DFT results

Calculations on Mg3HgS4 (Cmmm) with SevenNet-l3i5 (machine-learned potential) yield a frequency of the lowest Γ-point optical mode (negative values denote imaginary frequencies) of 56.66 cm-1.
With r2SCAN, we obtain for trigonal SrB12H12 (strontium dodecahydro-closo-dodecaborate) (P31c, No. 159) a r2SCAN band gap without spin-orbit coupling of 6.38 eV.
Calculations on monoclinic KReOBr4 (C2/m, No. 12) with r²SCAN+rVV10 yield a volume per atom of 25.7 Å^3/atom.
With r²SCAN+rVV10 with HSE06 band edges, we obtain for the H interstitial in monoclinic ordered ZnTe0.5Se0.5 (Cm, No. 8) a ZPL energy for electron capture by the 0 charge state of 1.47 eV, a Franck–Condon shift for electron capture at charge 0 of 0.90 eV, a mean phonon energy ħω for electron capture at q = 0 of 55 meV and a classical barrier for nonradiative electron capture in the 0 charge state of 0.09 eV.
Calculations on the (001) surface of PtCu (I41/amd) (20.9 Å film) with HSE06 yield a workfunction of 5.43 eV.
Calculations on orthorhombic Ba2CdF6 (Immm, No. 71) with r2SCAN yield a formation energy from the elements of -3.57 eV/atom.
With r²SCAN+U, we obtain for cubic Sr2CoZrO6 (Fm-3m, No. 225) an electron effective mass of 3.30 mₑ.
With r2SCAN, we obtain for triclinic YMo6Se4S4 (P1, No. 1) a barycentre of the filled part of the S 3p band referenced to the Fermi energy of -3.89 eV.
With r²SCAN+rVV10, we obtain for Mn4SbAs3 (P-6m2) a largest site-resolved magnetic moment of 3.73 μ_B, a saturation magnetization of 1.17 T, a modulus of the electron spin polarization P(E_F) of 5 % and an energy by which FM order is favored over the best competing order of 35 meV per magnetic atom.
Calculations on quadruple perovskite PrCu3Ru4O12 with r²SCAN+U yield a n(Pr 5d) per atom summed over filled states of 1.2, a barycentre of the filled part of the Pr 5d band referenced to the Fermi energy of -4.97 eV, a n(Cu 3d) per atom summed over filled states of 9.3, a barycentre of the filled part of the Cu 3d band referenced to the Fermi energy of -4.06 eV, a n(Ru 4d) per atom summed over filled states of 6.0 and a barycentre of the filled part of the Ru 4d band referenced to the Fermi energy of -3.64 eV.
Calculations on orthorhombic Ba2Ag2Au3 (Cmcm, No. 63) with r2SCAN yield a free-carrier plasma frequency of 2.83 eV, an rms Fermi velocity ⟨v_F²⟩^(1/2) of 5.62 ×10⁵ m/s, a ρλ of 36.5 ×10⁻¹⁶ Ω m², an ω_p,min of 2.49 eV, a max. plasma freq. of 3.07 eV and a ρλ product along the best axis of 32.9 ×10⁻¹⁶ Ω m².
Calculations on Nb replacing Ti in orthorhombic Mg2TiO4 (magnesium orthotitanate) (Pbam, No. 55) (1/4 substitution) with r²SCAN0 yield a theoretical largest energy gap near the Fermi level of 4.095 eV and a theoretical electronic gap between occupied and empty levels of 0.000 eV.
With r²SCAN+U+rVV10, we obtain for Cs4CoCl6 (Cc) a volume per atom of 36.7 Å^3/atom.
With r²SCAN+U+rVV10, we obtain for trigonal CsErVBr6 (P312, No. 149) an ab-plane effective electron mass of 7.1 mₑ and an effective mass of electrons along the crystallographic c axis of 11 mₑ.
Calculations on MoPt12In3 (P4/mmm) with r2SCAN yield a site-projected magnetic moment of Mo of 0.66 μ_B.
Calculations on a neutral Zr vacancy in a sheet of ordered Hf0.5Zr0.5S2 (24-atom cell, μ_i = μ_i(pure element)) with r²SCAN+D3(BJ)-ATM (remark: doubtful: it includes the strain energy of another functional's geometry) yield an energy of formation of 8.08 eV.
Calculations on monoclinic YbCuW2O8 (P2/c, No. 13) with r2SCAN yield a bare intraband plasma frequency ħω_p of 0.50 eV, a lowest bare plasma energy over all polarisations of 0.32 eV, a ħω of the lowest plasmon of 0.40 eV, a width of the transparent region above the plasmon frequency of 0.16 eV, an absorptance averaged over the solar spectrum in the opaque limit of 81 % and a visible transmittance T_vis at a film thickness of 10 nm of 77 %.
With r²SCAN+SOC, we obtain for tetragonal BeCdSn2As4 (I-4, No. 82) (remark: The undoped crystal's own electrons and holes change the coefficient by 10 μV/K or more up to 10¹⁸ per cm³ at 600 K and up to 10¹⁹ at 900 K, and the second set's often at heavier doping and lower temperature too. Those values, of which some even have their sign reversed, hang on the gap, and on giving electrons and holes the same relaxation time. r2SCAN usually makes a gap too narrow. HSE06 gives these bands a gap of 0.77 eV) a S_a (undoped, 300 K) of -478 uV/K, a S_a (undoped, 600 K) of -262 uV/K, a S_a (undoped, 900 K) of -174 uV/K, a Seebeck coefficient S_c of the undoped material at 300 K of -502 uV/K, a Seebeck coefficient S_c of the undoped material at 600 K of -206 uV/K and a Seebeck coefficient S_c of the undoped material at 900 K of -67 uV/K.
Calculations on Ba2Ca3Bi4 (P21/c) with r²SCAN+rVV10 yield a bulk modulus K of 33 GPa.
With r2SCAN, we obtain for As replacing Bi (9-fold site) in orthorhombic Ca5Bi3O (Fmmm, No. 69) (1/12 substitution) a D(E) averaged from about 0.4 eV below to about 0.4 eV above E_F of 0.215 states/eV per atom.
With r2SCAN, we obtain for an orthorhombic LiBaPd(001) slab (Pnma, No. 62) a workfunction of 2.15 eV.
Calculations on a neutral Ta vacancy (site 2 of 3) in rhombohedral TiTa5C3 (R3, No. 146) (calculated in a cell of 36 atoms) with r²SCAN+D3(BJ) yield a D(E) averaged from about 0.4 eV below to about 0.4 eV above E_F of 0.469 states/eV per atom.
With HSE06, we obtain for a monoclinic AgBS2(11-1) slab (C2/c, No. 15) (S termination above Ag, from the bulk band edges) a surface electron affinity (EA) of 4.34 eV.
Calculations on La3Pd7As4 (C2/m) with r2SCAN yield a volume per atom of 19.6 Å^3/atom.